First-principles data

compound & symmetry & theory & remark & result \\
\hline
B2 ruthenium aluminide & Pm$\bar{3}$m & GGA-PBEsol & - & conventional cell volume 26.37 Å³; number of atoms in the cell 2 \\
Ir$_{3}$Ta & P6$_{3}$/mmc & r²SCAN & - & conventional cell volume 119.1 Å³; number of formula units Z 2 \\
InCdZnCuS$_{4}$ & I$\bar{4}$ & vdW-DF3-opt1 & - & conventional cell volume (16 atoms) 342.6 Å³; volume per atom 21.41 Å³ \\
Cd$_{2}$K$_{2}$Te$_{3}$ & C2/c & r2SCAN+rVV10 & - & conventional cell volume (Z = 8) 2006 Å³; volume per atom 35.83 Å³ \\
AuCuCo$_{6}$ & P2/m & GGA-PBEsol & - & conventional cell volume (8 atoms) 91.66 Å³ \\
CoMgTe$_{4}$ & P2$_{1}$/c & GGA-PBEsol & - & conventional cell volume 288.8 Å³; number of atoms in the cell 12 \\
bismuth oxytelluride & I4/mmm & OFR2 & - & conventional cell volume 199.0 Å³; number of atoms in the cell 10 \\
Al$_{2}$InScN$_{4}$ & R$\bar{3}$m & r²SCAN & - & conventional cell volume (hexagonal axes) 243.5 Å³; number of formula units Z 3 \\
Bi$_{2}$Sr$_{2}$Se$_{7}$ & Imma & SevenNet-0 (machine-learned potential) & - & conventional cell volume (44 atoms) 1391 Å³ \\
La2PAs & P4/mmm & PET-OMat-S (machine-learned potential) & - & conventional cell volume (4 atoms) 114.8 Å³ \\
Ru$_{2}$GeSi & P2$_{1}$ & r2SCAN+rVV10 & - & conventional cell volume 109.2 Å³; number of atoms in the cell 8; volume per atom 13.65 Å³ \\
MgAg2SiSe4 & I-4 & GGA-PBEsol & - & conventional cell volume (16 atoms) 391.9 Å³ \\
AlTa & P2$_{1}$/m & rev-vdW-DF2 & - & conventional cell volume 66.48 Å³; number of atoms in the cell 4 \\
BiGaO$_{4}$ & Cmmm & BEEF-vdW & - & conventional cell volume 149.2 Å³; number of atoms in the cell 12; volume per atom 12.44 Å³ \\
Y6ZnSe4 & Cmcm & r2SCAN+rVV10 & - & conventional cell volume 1096 Å³; number of formula units Z 4 \\
HfV2WN2 & P4mm & GGA-PBEsol & - & conventional cell volume 68.96 Å³; number of formula units Z 1 \\
InScS$_{2}$ & P6$_{3}$/mmc & HSE & - & conventional cell volume 180.8 Å³; number of formula units Z 2 \\
SiGe$_{3}$N$_{4}$O$_{2}$ & P1 & MACE-MPA-0 (machine-learned potential) & - & conventional cell volume 137.1 Å³; number of atoms in the cell 10 \\
Pb$_{2}$ZnBeAs$_{4}$ & Ama2 & PET-MAD-S 1.6 (machine-learned potential) & - & conventional cell volume (Z = 4) 800.7 Å³ \\
Mg$_{2}$Cd$_{3}$S$_{4}$Se & Imm2 & PET-MAD-S 1.6 (machine-learned potential) & - & conventional cell volume 396.8 Å³; number of formula units Z 2 \\
NaLaYAg & P4mm & optPBE-vdW & - & conventional cell volume (4 atoms) 119.7 Å³; volume per atom 29.93 Å³ \\
FeGa4 & Im-3m & MS2 & doubtful & conventional cell volume 164.7 Å³; number of formula units Z 2 \\
HgBa2Ca2Pd3O8 & P4/mmm & PET-OMat-S (machine-learned potential) & - & conventional cell volume (Z = 1) 265.1 Å³ \\
Al$_{8}$C$_{2}$S$_{5}$O$_{3}$ & P1 & MACE-MPA-0 (machine-learned potential) & - & conventional cell volume (18 atoms) 294.6 Å³; volume per atom 16.37 Å³ \\